Calculated properties

ZrSi2O6 (C222) by PBEsol => cell volume (18 atoms) 309.3 Å³
LiScMg₂Sn₂ (Fdd2) by r2SCAN => cell volume (48 atoms) 1230 Å³
LaPd₂As₂ (I4/mmm) by vdW-DF2 => cell volume 221.8 Å³, number of formula units Z 2, volume per atom 22.18 Å³
KLaTe₂ (R3̄m) by PBEsol => cell volume (hexagonal axes, 12 atoms) 451.5 Å³, volume per atom 37.63 Å³
SrCdC₂N₄ (P2/m) by r2SCAN => cell volume 120.6 Å³, number of formula units Z 1
BaPdSeO₆ (P312) by r2SCAN => cell volume 128.5 Å³, number of formula units Z 1, volume per atom 14.28 Å³
RuAuAl₂ (P4/mmm) by r2SCAN => cell volume (Z = 1) 57.52 Å³
KTaF₆ (R3̄m) by PBEsol => cell volume (hexagonal axes, Z = 3) 387.2 Å³
M'-LuTaO₄ (P2/c) by r2SCANh => cell volume (12 atoms) 142.1 Å³
ZrMo₂SiC₄ (P3m1) by r2SCAN => cell volume 103.4 Å³, number of atoms in the cell 8
Ba₂SrWO₆ (R3̄) by r2SCAN => cell volume (hexagonal axes) 477.6 Å³, number of formula units Z 3
Sc₂GeSe (Pmmn) by PBEsol => cell volume (Z = 2) 160.6 Å³, volume per atom 20.07 Å³
ThPd₅ (P6/mmm) by r2SCAN => cell volume 108.8 Å³, number of atoms in the cell 6, volume per atom 18.13 Å³
LaCrSi₂ (Cmcm) by SevenNet-0 (machine-learned potential) (remark: not the ground state) => cell volume 305.0 Å³, number of atoms in the cell 16, volume per atom 19.07 Å³
CdHgSeTe (I212121) by r2SCAN => cell volume 515.2 Å³, number of atoms in the cell 16
Sc11Ga20NbO48 (F222) by r2SCAN => cell volume (320 atoms) 3414 Å³
SrCa₂N₂ (P3̄m1) by r2SCAN => cell volume 92.25 Å³, number of atoms in the cell 5, volume per atom 18.45 Å³
HfSiC₂ (P3m1) by RPBE => cell volume 108.7 Å³, number of formula units Z 2
LaYPtAu (Amm2) by r2SCAN => cell volume (8 atoms) 197.8 Å³
LaRh3B2 (P6/mmm) by r2SCAN => cell volume 81.84 Å³, number of atoms in the cell 6, volume per atom 13.64 Å³
DyGa (Cmcm) by r2SCAN => cell volume (8 atoms) 189.1 Å³, volume per atom 23.64 Å³
GaAl₂BN₄ (Cm) by PET-MAD-S 1.6+D3(BJ) (machine-learned potential) => cell volume 149.1 Å³, number of formula units Z 2, volume per atom 9.317 Å³
FeCo₃ (Pm3̄m) by PBE => cell volume 44.44 Å³, number of formula units Z 1, volume per atom 11.11 Å³
RuRh₄Ni₅ (P3m1) by r2SCAN (remark: doubtful) => cell volume 124.2 Å³, number of formula units Z 1
YIn2Ga2P5 (Immm) by MACE-MPA-0 (machine-learned potential) => cell volume (Z = 2) 396.4 Å³
Cs2AgSbCl6 double perovskite (Fm-3m) by HSEsol => cell volume 1190 Å³, number of formula units Z 4
NiPdGeSi (Pm) by RPBE => cell volume (Z = 2) 119.5 Å³
MgHg₂S₂Se (Cmc2₁) by HSE06 => cell volume 624.2 Å³, number of atoms in the cell 24, volume per atom 26.01 Å³
InGa₅AlP₇ (R3m) by r2SCAN0+SOC => cell volume (hexagonal axes, 42 atoms) 874.1 Å³
A15 Zr3Au (Pm-3n) by r2SCAN0 => cell volume 166.2 Å³, number of atoms in the cell 8
Ti₂Al (I4/mmm) by r2SCANh => cell volume (Z = 2) 98.76 Å³, volume per atom 16.46 Å³
LaPt3Sb (I4mm) by PET-OMat-S (machine-learned potential) => cell volume (10 atoms) 213.5 Å³